Calculated properties

Formula	Symmetry	Theory	Volume [Å3/atom]
Zn2V8C3N3	P-3m1, trigonal	DFT-r2SCAN	10.4